Q: What does HSE06 give for the (Al_{Ga}–Ga_{i}) defect complex in beta-gallium(III) oxide in C2/m?
A: The binding energy (positive if they attract) (Fermi level at the host's own trapped hole's level) is 0.11 eV, the binding energy (positive if they attract) (Fermi level at mid-gap) is 0.11 eV, the binding energy (positive if they attract) (Fermi level at the conduction band's bottom) is -0.02 eV and the binding energy (positive if they attract) (between neutral defects) is -0.02 eV.

Task: estimate the PBE0 result for the (Zr_{In}–V_{In}) defect complex in bixbyite indium(III) oxide in Ia-3.
Answer: binding energy (positive if they attract) (Zr_In(+1) + v_In(-3) → Zr_In–v_In(-2)) 1.54 eV

Q: What does HSE06 give for the (Al_{Hf}–Ti_{Hf}) defect complex in ferroelectric orthorhombic hafnia (remark: Al_Hf–Ti_Hf(-8) may not be converged; some electrons of Al_Hf–Ti_Hf(-8) may be the host's own)?
A: The binding energy (positive if they attract) (Fermi level at the conduction band's bottom) is 0.31 eV.

Task: estimate the HSE06 result for As on Te's site next to a vacancy of Cd in zinc-blende CdTe in F-43m (remark: the host may rearrange around As_Te–v_Cd(0); As_Te–v_Cd can rearrange into a lower defect).
Answer: binding energy (positive if they attract) (between neutral defects) 0.83 eV

Q: What does HSE06 give for the (Al_{Zr}–H_{i}) defect complex in m-zirconium dioxide (remark: the host may rearrange around Al_Zr–H_i(+2); the host may rearrange around Al_Zr(+1))?
A: The binding energy (positive if they attract) (Fermi level at the host's own trapped hole's level) is 0.09 eV.

Task: estimate the HSE06 result for F on C's site next to interstitial N in 4H-SiC in P63mc (remark: F_C–N_i(+2) can rearrange into a lower defect; F_C–N_i can rearrange into a lower defect; N_i can rearrange into a lower defect).
Answer: binding energy (positive if they attract) (Fermi level at the valence band's top) 0.86 eV

Task: estimate the r²SCAN result for the (Ge_{Si}–Li_{i}) defect complex in c-silicon.
Answer: binding energy (positive if they attract) (Ge_Si(0) + Li_i(+1) → Ge_Si–Li_i(+1)) 0.02 eV

Q: What does r²SCAN give for the (V_{O}–V_{O}) defect complex in rock salt magnesia?
A: The binding energy (positive if they attract) (v_O(+2) + v_O(+2) → v_O–v_O(+4)) is -1.45 eV, the binding energy (positive if they attract) (v_O(+1) + v_O(+2) → v_O–v_O(+3)) is -0.53 eV, the binding energy (positive if they attract) (v_O(+1) + v_O(+1) → v_O–v_O(+2)) is -0.38 eV, the binding energy (positive if they attract) (v_O(0) + v_O(+1) → v_O–v_O(+1)) is 0.38 eV and the binding energy (positive if they attract) (v_O(0) + v_O(0) → v_O–v_O(0)) is 0.12 eV.

Task: estimate the r²SCAN result for the (Be_{Ga}–S_{N}) defect complex in hexagonal gallium(III) nitride.
Answer: binding energy (positive if they attract) (Be_Ga(-1) + S_N(+1) → Be_Ga–S_N(0)) 1.16 eV

Task: estimate the PBE0 result for the (Ta_{Hf}–Y_{Hf}) defect complex in ordered Hf0.5Zr0.5O2 in Pc (ordered mixed crystal).
Answer: binding energy (positive if they attract) (Ta_Hf(+1) + Y_Hf(0) → Ta_Hf–Y_Hf(+1)) 0.05 eV, binding energy (positive if they attract) (Ta_Hf(+1) + Y_Hf(-1) → Ta_Hf–Y_Hf(0)) 0.23 eV and binding energy (positive if they attract) (Ta_Hf(0) + Y_Hf(-1) → Ta_Hf–Y_Hf(-1)) 0.05 eV

Q: What does r²SCAN give for the (Zr_{Si}–Cu_{i}) defect complex in alpha-quartz silicon dioxide (remark: the host may rearrange around Zr_Si–Cu_i(-1); the host may rearrange around Cu_i(-1))?
A: The binding energy (positive if they attract) (Zr_Si(0) + Cu_i(-1) → Zr_Si–Cu_i(-1)) is 0.99 eV.

Q: What does r²SCAN give for the (Y_{Al}–Zr_{Al}) defect complex in α-aluminum oxide?
A: The binding energy (positive if they attract) (Y_Al(0) + Zr_Al(0) → Y_Al–Zr_Al(0)) is 0.44 eV.

Task: estimate the PBE0 result for the (N_{O}–Si_{Ge}) defect complex in tetragonal germania (remark: N_O–Si_Ge(+5) may not be converged; N_O(+5) can rearrange into a lower defect; N_O(+5) may not be converged; the host may rearrange around N_O(+5)).
Answer: binding energy (positive if they attract) (N_O(+5) + Si_Ge(0) → N_O–Si_Ge(+5)) 1.84 eV

Task: estimate the HSE06 result for Si on Zn's site next to Sn on Zn's site in wurtzite ZnO in P63mc.
Answer: binding energy (positive if they attract) (Fermi level at the conduction band's bottom) 0.31 eV and binding energy (positive if they attract) (between neutral defects) 0.31 eV